{"compound": "orthorhombic BiAsSe", "space_group": "Pnma, No. 62", "method": "r2SCAN+rVV10", "convex hull distance ΔE_hull [meV per atom]": 62, "energy of cohesion [eV/atom]": 2.96, "electronic density of states at the Fermi level N(E_F) [per eV per atom]": 0.019, "unenhanced Sommerfeld coefficient γ [mJ/(mol K²)]": 0.15, "density ρ [g/cm3]": 7.60, "ΔH_f (incl. SOC) [eV/atom]": -0.136}
{"compound": "orthorhombic In4AgCa", "space_group": "Cmcm, No. 63", "method": "PET-MAD, by thermodynamic integration", "melting point predicted by a universal machine-learning interatomic potential [K]": 591, "ΔH_fus (uMLIP) [kJ/mol]": 49.8, "relative volume change upon melting from a universal machine-learning interatomic potential [%]": 3.1}
{"compound": "hexagonal IrCo2", "space_group": "P-6m2, No. 187", "system": "keeping the Ru2Ir lattice", "method": "PBEsol+DMFT", "γ_el [mJ/(mol K²)]": 56.82}
{"compound": "hexagonal AlCuPr", "space_group": "P-62m, No. 189", "method": "r2SCAN meta-GGA", "convex hull distance ΔE_hull [meV per atom]": 0.0, "electronic density of states at the Fermi level N(E_F) [per eV per atom]": 0.63, "unenhanced Sommerfeld coefficient γ [mJ/(mol K²)]": 4.44, "density ρ [g/cm3]": 6.14}